First-principles data

Calculations on a hydrogen interstitial defect in Cd2Sn2AsP3 (space group C2, #5) with the study of a defect in DD-RSH-CAM (with r2SCAN+rVV10's lattice and size correction) yield a ΔE_form(H_i, q = +1, EF = E_VBM) from DD-RSH-CAM with a H2(g) reservoir of 0.60 eV.